First-principles data

PBEsol+DMFT predicts that a Fe$_{2}$AlSi(110) slab (P4/mmm) (film thickness 15.7 Å) has a Sommerfeld coefficient of 19.112 mJ/(mol K²).
PBEsol+DMFT predicts that Zn2GeVAs4 (I-42m) (remark: not the ground state) has a Sommerfeld coefficient of 22.136 mJ/(mol K²).